crystal & space group & theory & remark & result \\
\hline
VIrGe & F-43m & DFT (r2SCAN) & signs depend on the cell's orientation & SHG coefficient d14 115 pm/V \\
InGaTe3 & Cc & DFT (r2SCAN) & signs depend on the cell's orientation & SHG coefficient d33 276 pm/V; SHG coefficient d12 121 pm/V; SHG coefficient d32 -82.3 pm/V; SHG coefficient d11 -68.8 pm/V; SHG coefficient d31 -66.6 pm/V; SHG coefficient d13 11.9 pm/V \\
W3MoSe4S4 & P3m1 & DFT (r2SCAN) & signs depend on the cell's orientation & SHG coefficient d22 -4.85 pm/V; SHG coefficient d33 1.15 pm/V; SHG coefficient d31 0.43 pm/V \\
W2MoSe2S4 & P-6m2 & DFT (r2SCAN) & signs depend on the cell's orientation & SHG coefficient d22 -20.4 pm/V \\
Ba3SiO5 & P-43m & DFT (r2SCAN) & signs depend on the cell's orientation & SHG coefficient d14 5.13 pm/V \\
AlPO4 & P21 & DFT (r2SCAN) & signs depend on the cell's orientation & SHG coefficient d14 0.15 pm/V; SHG coefficient d22 0.14 pm/V; SHG coefficient d16 -0.10 pm/V; SHG coefficient d23 -0.09 pm/V \\